Task: estimate the DFT-HSE06 result for a configurationally random alloy of RuSiGe (Ge content 89.1%) (P2_13, no. 198).
Answer: calculated min. direct gap 0.74 eV and calculated bandgap bowing coefficient b 0.15 eV

Q: What does r2SCAN+U give for monoclinic CsRb2NpBr6 (P2_1/c, no. 14)?
A: The calculated min. direct gap is 2.86 eV and the bandgap calculated with spin–orbit coupling (SOC) is 2.78 eV.

Q: What does DFT-HSE06 give for cubic LiRa2AmO6 (Fm-3m, no. 225)?
A: The calculated min. direct gap is 2.14 eV.

Q: What does DFT-HSE06 give for C20H28N2O10 (P-1)?
A: The calculated min. direct gap is 4.58 eV and the bandgap calculated with spin–orbit coupling (SOC) is 4.45 eV.

Q: What does DFT-HSE06 give for trigonal LiBiSe2 (P3m1, no. 156)?
A: The calculated min. direct gap is 2.03 eV.

Task: estimate the DFT-r2SCAN result for Na2AcIrH8 (P-3m1).
Answer: calculated min. direct gap 3.29 eV and bandgap calculated with spin–orbit coupling (SOC) 2.77 eV

Q: What does DFT-HSE06 give for C15H17F2NO2 (P21)?
A: The calculated min. direct gap is 3.76 eV and the bandgap calculated with spin–orbit coupling (SOC) is 3.76 eV.

Task: estimate the DFT-HSE06 result for rhombohedral Sr2O(CN2) (R-3m, no. 166).
Answer: calculated min. direct gap 5.06 eV

Task: estimate the DFT-HSE06 result for triclinic BaAg2SiSeS3 (P1, no. 1).
Answer: calculated min. direct gap 2.07 eV and bandgap calculated with spin–orbit coupling (SOC) 1.79 eV

Q: What does r2SCANh give for LuCuS2 (P3m1)?
A: The calculated min. direct gap is 3.05 eV, the bandgap calculated with spin–orbit coupling (SOC) is 2.33 eV, the mass per unit volume is 6.44 g/cc and the ΔE vs. competing phases is -17 meV atom⁻¹.

Task: estimate the DFT-HSE06 result for tetragonal NaPrCr2O8 (I-4m2, no. 119) (remark: 4f levels left out).
Answer: calculated min. direct gap 3.63 eV

Q: What does DFT-HSE06 give for GeO (P212121)?
A: The calculated min. direct gap is 1.68 eV, the bandgap calculated with spin–orbit coupling (SOC) is 1.67 eV, the mass per unit volume is 4.67 g/cc and the ΔE vs. competing phases is 177 meV atom⁻¹.

Task: estimate the DFT-HSE06 result for Er2MoO6 (C2/c) (remark: 4f levels left out).
Answer: calculated min. direct gap 3.54 eV

Task: estimate the r2SCANh result for cubic Hf3MoN6 (Ia-3, no. 206).
Answer: calculated min. direct gap 1.50 eV, bandgap calculated with spin–orbit coupling (SOC) 1.37 eV, mass per unit volume 9.81 g/cc and ΔE vs. competing phases 102 meV atom⁻¹

Q: What does DFT-HSE06 give for monoclinic K3Ho2YO6 (C2/m, no. 12) (remark: 4f levels left out)?
A: The calculated min. direct gap is 5.71 eV.

Task: estimate the DFT-HSE06 result for triclinic NaLi2ICl6 (P1, no. 1).
Answer: calculated min. direct gap 3.23 eV, bandgap calculated with spin–orbit coupling (SOC) 3.10 eV and calculated lowest direct energy gap with spin–orbit effects 3.12 eV

Q: What does DFT-HSE06 give for Ra4Mn3AmO12 (R-3m)?
A: The calculated min. direct gap is 2.80 eV.

Q: What does DFT-HSE06 give for monoclinic CeBePuN3 (P2_1/m, no. 11)?
A: The calculated min. direct gap is 0.38 eV.

Q: What does LAK give for spinel CdCr2O4?
A: The calculated min. direct gap is 2.55 eV.

Q: What does DD-r2SCANH with spin-orbit coupling give for orthorhombic AgIO3 (Pca2_1, no. 29) (at the r2SCAN+rVV10 geometry)?
A: The calculated min. direct gap is 4.62 eV.
Experimentally, AgIO3 (Pca21) has a band gap of 3.4 eV (approximate value).

Task: estimate the DFT-HSE06 result for orthorhombic K2CoF5 (Pmmm, no. 47).
Answer: calculated min. direct gap 4.06 eV

Q: What does DFT-HSE06 give for rhombohedral Mg3MoO6 (R3, no. 146)?
A: The calculated min. direct gap is 4.02 eV.

Q: What does DFT-HSE06 give for hexagonal Na2MnH9 (P-62m, no. 189)?
A: The calculated min. direct gap is 5.30 eV and the bandgap calculated with spin–orbit coupling (SOC) is 5.25 eV.

Q: What does r2SCAN+rVV10 give for monoclinic K3PrDy2S6 (C2/m, no. 12) (remark: 4f levels left out)?
A: The calculated min. direct gap is 2.93 eV.